crystal & symmetry & functional & calculated VBM–CBM gap [eV] \\
\hline
tetragonal V₃Ir₂Pt & P4/mmm & r²SCAN & 0.00 \\